First-principles data

At the PBE+D3 level, cubic KTaO3 shows a unit cell volume of 64.20 Å³, a number of atoms in the cell of 5 and a volume per atom of 12.84 Å³.